DFT results

r2SCAN and r2SCAN+rVV10 predicts that C6H4MoN6O8Zn2 (I-42m, no. 121) (remark: signs depend on the cell's orientation) has a r63 (electronic contribution) of 0.20 pm/V and a r41 (electronic contribution) of 0.18 pm/V.